Calculated properties

According to r2SCAN, MgPd$_6$Cu$_2$ [P4$_2$/mnm] has a bulk elastic modulus of 159 GPa.

At the HSE06 level, La$_2$InSn [P4/mmm] shows a bulk elastic modulus of 43 GPa.

At the r2SCAN level, Rh$_2$ZnGa [P4/mmm] shows a bulk elastic modulus of 206 GPa.

According to r2SCAN+rVV10, Be$_6$SnTe$_8$ [P-42m] has a bulk elastic modulus of 51 GPa.

According to HSE06, Cr$_6$PdPtN$_2$ [Fm-3m] has a bulk elastic modulus of 286 GPa.

According to r2SCAN+rVV10, MgGa$_2$Te$_4$ [I-4] has a bulk elastic modulus of 32 GPa.

According to r2SCAN, TiNb$_2$C$_2$ [C2/c] has a bulk elastic modulus of 211 GPa.

According to r2SCAN+rVV10, Ba$_2$HfTe$_2$Se$_2$ [Pbam] has a bulk elastic modulus of 41 GPa.

At the r2SCAN level, TiMoGe [Pnma] shows a bulk elastic modulus of 185 GPa.

According to PET-MAD-S 1.6 (machine-learned potential), LaTi$_2$Ir$_2$ [I4/mmm] has a bulk elastic modulus of 118 GPa.

According to MACE-MPA-0 (machine-learned potential), Nb$_3$HfCN$_3$ [P4mm] has a bulk elastic modulus of 304 GPa.

At the r2SCAN level, KTl$_2$Pt$_2$Ir$_3$Te$_{10}$ [C2/m] shows a bulk elastic modulus of 34 GPa.

At the r2SCAN+rVV10 level, Ba3ZrS5 [I4/mcm] shows a bulk elastic modulus of 41 GPa.

At the PBEsol level, NaSrCaInBr$_6$ [R3] shows a bulk elastic modulus of 21 GPa.

At the r2SCAN+rVV10 level, GdSI [Pmmn] shows a bulk elastic modulus of 21 GPa.

According to r2SCAN, SrIr2B2 [Fddd] has a bulk elastic modulus of 178 GPa.

At the r2SCAN level, Ti$_3$N$_2$ [R-3c] shows a bulk elastic modulus of 241 GPa.

According to HSEsol, VRu$_2$Zn [Fm-3m] has a bulk elastic modulus of 276 GPa.

Experiment gives RbF (Fm-3m) a bulk modulus of 26.2 GPa (rocksalt, 293 K). At the BEEF-vdW level, B1 RbF shows a bulk elastic modulus of 22 GPa.

At the Stillinger-Weber (force field) level, Zn$_3$S$_2$Te [P3m1] shows a bulk elastic modulus of 106 GPa.

According to r2SCAN, Ba3LaNb2O9 [P-3m1] has a bulk elastic modulus of 128 GPa.

At the r2SCAN level, BaTm2O4 [Cmcm] shows a bulk elastic modulus of 133 GPa.

At the PBEsol level, BaSrMgSb$_2$ [Cmc2$_1$] shows a bulk elastic modulus of 32 GPa.

According to PBEsol, Y$_3$Ru$_2$Au [P4/mmm] has a bulk elastic modulus of 113 GPa.